Calculated properties

Within DFT (PBEsol), AgO4I (space group I41/a) is found to have a unit cell volume (24 atoms) of 327.9 Å³.

Within DFT (PBEsol), Sc3Al2N5 (space group C2/m) is found to have a unit cell volume of 201.8 Å³ and a number of formula units Z of 2.

Within r2SCAN meta-GGA, bcc palladium is found to have a unit cell volume of 30.16 Å³ and a number of atoms in the cell of 2.

Within r2SCAN meta-GGA, PrRh6Ge4 (space group P-6m2) is found to have a unit cell volume (11 atoms) of 172.2 Å³.